Computed values

Compound  Symmetry  Case  Theory  Remark  Result
PdAuZn2  Pmma  -  DFT (r2SCAN)  -  shortest Pd–Zn distance 2.60 Å; shortest Au–Zn distance 2.67 Å
BiGd3O3  C2/m, No. 12  -  DFT (r2SCAN)  without LO-TO splitting  top zone-centre optical mode 511 cm^-1
AgAl3Zr2  R-3m, No. 166  -  DFT (r2SCAN)  -  density of states at the Fermi energy 0.50 per eV per atom
As2SZr2  I4/mmm, No. 139  -  DFT (PBEsol)  -  ΔEf -0.79 eV per atom
SrBiO2(NO3)  Cm  -  DFT (r2SCAN)  -  convex hull distance ΔE_hull 0.0 meV/atom; cohesive energy 4.38 eV per atom; D_calc 5.41 g/cm³; formation energy with SOC -1.449 eV per atom
AuV7  I4/mmm, No. 139  -  DFT (r2SCAN)  -  450 nm reflectance 55 %; 550 nm reflectance 56 %; 633 nm reflectance 62 %; 650 nm reflectance 62 %
Cu6GaO8  Fm-3m, No. 225  -  DFT (r2SCAN)  -  Bader partial charge averaged over Cu sites 1.13 e; Bader partial charge averaged over Ga sites 1.97 e; Bader partial charge averaged over O sites -1.09 e
Ag5CaO6Sb  P-31c, No. 163  -  DFT (r2SCAN)  -  volume 14.4 Å³/atom
K2Li2PaTe4  C2/m, No. 12  -  r²SCAN+rVV10  -  K-site Vzz -0.43 ×10²¹ V/m²; asymmetry parameter η of the K EFG tensor 0.29; K quadrupolar coupling constant CQ (absolute value) 0.630 MHz; K NQR frequency ν_NQR (highest line) 0.319 MHz; Li-site Vzz -0.026 ×10²¹ V/m²; asymmetry parameter η of the Li EFG tensor 0.78
ZrCuIn  P63mc  -  DFT (r2SCAN)  -  ε′(633 nm) 5.2; imaginary part of the dielectric constant at a wavelength of 633 nm 18
P4W  C2/c, No. 15  (001) surface, 10.9 Å thick  hybrid DFT (HSE06)  -  calculated band gap 0.00 eV
Au4CuPd5  P4/mmm, No. 123  -  DFT (r2SCAN)  -  bulk modulus B0 171 GPa